Calculated properties

| crystal | space group | method | small-sphere absorption in water over the 400–700 nm range [μm²/μm³] | small-sphere absorption in water over the 700–1350 nm range [μm²/μm³] |
|---|---|---|---|---|
| rhombohedral Ta7Ir6 | R-3m | r2SCAN meta-GGA | 9.9 | 4.4 |
| monoclinic Pd8Zn2Al | C2/m | r2SCAN meta-GGA | 18 | 4.4 |
| orthorhombic Y2CoPdGe4 | Amm2 | r2SCAN meta-GGA | 15 | 7.3 |
| tetragonal ZrPt6Cd | P4/mmm | r2SCAN meta-GGA | 9.0 | 3.9 |